Calculations on neutral antisite Cr on the P sublattice (CrP) (6-fold site) in Cr6MgP4 in P-6m2, no. 187 (33-atom cell) with r2SCAN meta-GGA (remark: doubtful) yield a DOS near EF (about ±0.4 eV) of 0.741 states/eV per atom, a spin polarization around the Fermi energy of 6.91 %, a total spin moment ms of the cell of 21.56 Bohr magnetons and a maximum atom-resolved spin moment of 2.000 Bohr magnetons.